DFT results

r2SCAN+U run on Br6RbTlU (space group P-31c, trigonal) finished: mean net atomic charge of Rb from Bader analysis = 0.88 e, mean net atomic charge of Tl from Bader analysis = 0.72 e, mean net atomic charge of U from Bader analysis = 2.27 e, mean net atomic charge of Br from Bader analysis = -0.64 e
r2SCAN+U+rVV10 run on Cl6CuHgNa2 (space group P1, triclinic) finished: mean net atomic charge of Na from Bader analysis = 0.88 e, mean net atomic charge of Cu from Bader analysis = 1.01 e, mean net atomic charge of Hg from Bader analysis = 0.92 e, mean net atomic charge of Cl from Bader analysis = -0.62 e
r2SCAN run on BaIn2Sc (space group P4/mmm, tetragonal) finished: mean net atomic charge of Ba from Bader analysis = 1.07 e, mean net atomic charge of Sc from Bader analysis = 1.38 e, mean net atomic charge of In from Bader analysis = -1.22 e
r2SCAN run on IrPd5Ti2 (space group Pbam, orthorhombic) finished: mean net atomic charge of Ti from Bader analysis = 1.59 e, mean net atomic charge of Ir from Bader analysis = -0.83 e, mean net atomic charge of Pd from Bader analysis = -0.47 e
r2SCAN run on PdSn2Yb (space group Cmcm, orthorhombic) finished: mean net atomic charge of Yb from Bader analysis = 1.37 e, mean net atomic charge of Pd from Bader analysis = -0.98 e, mean net atomic charge of Sn from Bader analysis = -0.19 e
r2SCAN run on Ge4La3Zn2 (space group C2/m, monoclinic) finished: mean net atomic charge of La from Bader analysis = 1.43 e, mean net atomic charge of Zn from Bader analysis = -0.29 e, mean net atomic charge of Ge from Bader analysis = -0.93 e
r2SCAN run on Y3Mg9Pd2 (space group Immm) finished: mean net atomic charge of Y from Bader analysis = 1.29 e, mean net atomic charge of Pd from Bader analysis = -3.46 e
r2SCAN run on CuLuPbSe3 (space group Cmcm, orthorhombic) finished: mean net atomic charge of Pb from Bader analysis = 1.07 e, mean net atomic charge of Lu from Bader analysis = 1.90 e, mean net atomic charge of Cu from Bader analysis = 0.30 e, mean net atomic charge of Se from Bader analysis = -1.09 e
r2SCAN run on Au4Sc3Zn2 (space group Amm2, orthorhombic) finished: mean net atomic charge of Sc from Bader analysis = 1.67 e, mean net atomic charge of Au from Bader analysis = -1.30 e, mean net atomic charge of Zn from Bader analysis = 0.10 e
r2SCAN+rVV10 run on C8H10N4OS2 (space group P2_1, monoclinic) finished: mean net atomic charge of C from Bader analysis = 0.49 e, mean net atomic charge of H from Bader analysis = 0.13 e, mean net atomic charge of O from Bader analysis = -1.23 e, mean net atomic charge of N from Bader analysis = -1.07 e, mean net atomic charge of S from Bader analysis = 0.12 e
r2SCAN run on AlC2Cr4Zn (space group P-6m2, hexagonal) finished: mean net atomic charge of Cr from Bader analysis = 0.77 e, mean net atomic charge of Zn from Bader analysis = -0.32 e, mean net atomic charge of Al from Bader analysis = 0.31 e, mean net atomic charge of C from Bader analysis = -1.53 e
r2SCAN run on Ag5Ga4Zn (space group C2/m, monoclinic) finished: mean net atomic charge of Ag from Bader analysis = -0.12 e, mean net atomic charge of Zn from Bader analysis = 0.15 e, mean net atomic charge of Ga from Bader analysis = 0.11 e
r2SCAN+rVV10 run on Br4LiTl (space group I-4, tetragonal) finished: mean net atomic charge of Li from Bader analysis = 0.89 e, mean net atomic charge of Tl from Bader analysis = 1.09 e, mean net atomic charge of Br from Bader analysis = -0.49 e
r2SCAN run on In2Rh3Ti2 (space group R-3m, rhombohedral) finished: mean net atomic charge of Ti from Bader analysis = 1.49 e, mean net atomic charge of Rh from Bader analysis = -1.20 e, mean net atomic charge of In from Bader analysis = 0.31 e
r2SCAN+rVV10 run on rock-salt HoSb finished: mean net atomic charge of Ho from Bader analysis = 1.65 e, mean net atomic charge of Sb from Bader analysis = -1.65 e
r2SCAN+rVV10 run on NaPaRb2Te4 (space group P2/m, monoclinic) finished: mean net atomic charge of Rb from Bader analysis = 0.78 e, mean net atomic charge of Na from Bader analysis = 0.85 e, mean net atomic charge of Pa from Bader analysis = 1.94 e, mean net atomic charge of Te from Bader analysis = -1.09 e
r2SCAN run on Al3Cu2Ti (space group Cmmm, orthorhombic) finished: mean net atomic charge of Ti from Bader analysis = 0.95 e, mean net atomic charge of Cu from Bader analysis = -1.00 e, mean net atomic charge of Al from Bader analysis = 0.35 e
r2SCAN run on CoFe4V5 (space group P4/mmm, tetragonal) finished: mean net atomic charge of V from Bader analysis = 0.84 e, mean net atomic charge of Fe from Bader analysis = -0.82 e, mean net atomic charge of Co from Bader analysis = -0.92 e
r2SCAN run on Ag2AlMg3 (space group P4/mmm, tetragonal) finished: mean net atomic charge of Mg from Bader analysis = 1.55 e, mean net atomic charge of Ag from Bader analysis = -1.62 e, mean net atomic charge of Al from Bader analysis = -1.40 e
r2SCAN+rVV10 run on As3Ba6Br2Cl (space group P-3m1, trigonal) finished: mean net atomic charge of Ba from Bader analysis = 1.37 e, mean net atomic charge of As from Bader analysis = -1.87 e, mean net atomic charge of Br from Bader analysis = -0.86 e, mean net atomic charge of Cl from Bader analysis = -0.88 e
r2SCAN run on Ba3Gd2O7 (space group I4/mmm, tetragonal) finished: mean net atomic charge of Ba from Bader analysis = 1.57 e, mean net atomic charge of Gd from Bader analysis = 2.11 e, mean net atomic charge of O from Bader analysis = -1.28 e
r2SCAN+U+rVV10 run on F5W (space group C2/c, monoclinic) finished: mean net atomic charge of W from Bader analysis = 3.19 e, mean net atomic charge of F from Bader analysis = -0.64 e
r2SCAN run on B2Ir2NiY (space group Cmmm, orthorhombic) finished: mean net atomic charge of Y from Bader analysis = 1.79 e, mean net atomic charge of Ni from Bader analysis = -0.05 e, mean net atomic charge of Ir from Bader analysis = -0.76 e, mean net atomic charge of B from Bader analysis = -0.12 e
r2SCAN+rVV10 run on Mg2BrCl3 (space group R-3m) finished: mean net atomic charge of Mg from Bader analysis = 1.73 e, mean net atomic charge of Br from Bader analysis = -0.83 e, mean net atomic charge of Cl from Bader analysis = -0.88 e